crystal  space group  system  method  result  expt.
Na2PtCl6  P21/c  element: Na  a learned potential, harmonic, at constant volume, on a structure that the potential relaxed and DFT didn't  lattice specific heat C_v at 298 K (harmonic phonons, ML potential) 207.9 J/(mol K)  -
rhombohedral GaF3  -  -  PBEsol  relative permittivity ε_r (electronic contribution, averaged over directions) 2.343; direction-averaged CLTE at 300 K 19.59 ×10⁻⁶ K⁻¹; linear thermal expansivity normal to the c-axis at 300 K 28.37 ×10⁻⁶ K⁻¹; linear thermal expansion coefficient parallel to the c axis at 300 K 2.021 ×10⁻⁶ K⁻¹; Grüneisen γ(300 K) 0.684; heat capacity at constant pressure (300 K) 83.08 J/(mol K)  heat capacity = 89 J/(mol K) (298.15 K)